Simulation summary

orthorhombic B1 Ba2 F1 N2 (Pnma), F-on-N antisite, site 4c at 0.31 0.25 0.74 by r²SCAN with HSE06 band edges => number of unpaired electrons (q = +2) 0.00, number of unpaired electrons (q = 0) 0.00, number of unpaired electrons (q = -1) 1, number of unpaired electrons (q = -2) 2